At the r2SCAN level, Sm3InS6 (Cmc2_1) shows a unit cell volume of 994.4 Å³, a number of formula units Z of 4 and a volume per atom of 24.86 Å³.

According to HSE06, La2Sc4As2S (Cm) has a unit cell volume of 434.7 Å³ and a number of formula units Z of 2.

At the r2SCAN level, PaPt8 (I4/mmm) shows a unit cell volume of 296.3 Å³, a number of formula units Z of 2 and a volume per atom of 16.46 Å³.

At the r2SCAN+rVV10 level, SrPuI6 (C2/c) shows a unit cell volume of 1450 Å³, a number of formula units Z of 4 and a volume per atom of 45.30 Å³.

At the r2SCAN level, Zr3InN (Pm-3m) shows a unit cell volume of 91.60 Å³ and a number of formula units Z of 1.

According to r2SCAN, Na3WO4Br (P4/nmm) has a unit cell volume (18 atoms) of 308.9 Å³.

At the rVV10 level, TaMoWReSe8 (Pmm2) shows a unit cell volume of 259.2 Å³ and a number of atoms in the cell of 12.

According to PBEsol, Hf2GeSiO8 (Cmm2) has a unit cell volume of 250.4 Å³, a number of formula units Z of 2 and a volume per atom of 10.43 Å³.

According to r2SCAN, ScZrMnNi3 (R3m) has a unit cell volume (hexagonal axes) of 256.5 Å³ and a number of atoms in the cell of 18.

At the PBEsol level, SrPt3Cu2 (P6/mmm) shows a unit cell volume (Z = 1) of 102.5 Å³ and a volume per atom of 17.08 Å³.

According to SevenNet-l3i5 (machine-learned potential), Au3Cu (Pmmn) has a unit cell volume (8 atoms) of 134.0 Å³ and a volume per atom of 16.75 Å³.

At the MACE-MPA-0 (machine-learned potential) level, RuZn4 (I4/m) shows a unit cell volume of 141.0 Å³, a number of atoms in the cell of 10 and a volume per atom of 14.10 Å³.

At the PBEsol level, IrSn3Pb (Aem2) shows a unit cell volume of 468.6 Å³ and a number of formula units Z of 4.

According to LDA, ordered AlP0.2As0.4Sb0.4 (R3m) has a unit cell volume (hexagonal axes) of 732.0 Å³ and a number of atoms in the cell of 30.

At the GFN1-xTB (tight binding) level, In4GaScN6 (Cm) shows a unit cell volume (24 atoms) of 330.6 Å³.

According to r2SCAN+rVV10, NiSi2Sb (P3m1) has a unit cell volume of 1485 Å³, a number of atoms in the cell of 80 and a volume per atom of 18.56 Å³.